compound	space group	system	functional	remark	result
Ti2N	Pmmn	-	PET-OMat-S (machine-learned potential)	-	lowest zone-center optical phonon frequency (negative if imaginary) 181.7 1/cm
Hf$_3$C$_2$O	C2/m, No. 12	-	DFT-r2SCAN	-	volume-normalized absorption cross section of a small nanosphere in water (400–700 nm) 31 μm²/μm³; volume-normalized absorption cross section of a small nanosphere in water (700–1350 nm) 5.6 μm²/μm³
RbNaZn2P2	P-3m1	-	SevenNet-0 (machine-learned potential)	-	lowest zone-center optical phonon frequency (negative if imaginary) 50.44 1/cm
Sc-Nb-Mn compound ScNb$_2$Mn$_3$	P4/mmm, No. 123	external pressure of 4 GPa	DFT-r2SCAN	doubtful: the cells may be in different spin or electronic states, so their differences needn't come from the stated change	volume per atom 16.4 Å³/atom
Ti-Zn-In compound Ti$_5$Zn$_6$In	Immm, No. 71	-	DFT-r2SCAN	-	n(In 5p) per atom summed over filled states 3.1; occupied In 5p band centre relative to E$_F$ -3.63 eV
C$_{16}$H$_{20}$O	P$\bar{1}$, No. 2	-	r2SCAN+rVV10 shifted to the HSE06 gap	-	long-wavelength refractive index 1.72; high-frequency dielectric constant 2.95; n at 589 nm 1.75; long-wavelength Δn 0.212; birefringence Δn at 589 nm 0.239; V-number 34
gallium nitride channel with an amorphous B$_{0.6}$Lu$_{0.4}$O$_{1.5}$ dielectric	-	-	r2SCAN with hybrid band edges	a learned potential made the glass	valence band offset (VBO, hole barrier) 1.293 eV
Dy-Ag-Pb compound DyAgPb	P6$_3$mc, No. 186	(0001) facet, top layer Ag, then Pb and, on the other side, top layer Dy, then Pb	DFT-r2SCAN	-	surface energy averaged over both terminations 1.27 J m⁻²; average tensile surface stress (τ$_{11}$ + τ$_{22}$)/2 -0.2 N/m